[DFT (r2SCAN)] LiPbIrF6 (I-4, tetragonal): cell volume V (Z = 2) = 245.9 Å³
[vdW-DF-C09] C3BrN (P21/m, monoclinic): unit cell volume = 171.8 Å³, number of atoms in the cell = 10, volume per atom = 17.18 Å³
[r2SCAN+rVV10] LiCrVTe3 (R-3): cell volume V (hexagonal axes) = 812.9 Å³, number of atoms in the cell = 36
[DFT-PBEsol] FeCu2Pt2Pd4 (Imm2, orthorhombic): unit-cell volume = 247.5 Å³, number of atoms in the cell = 18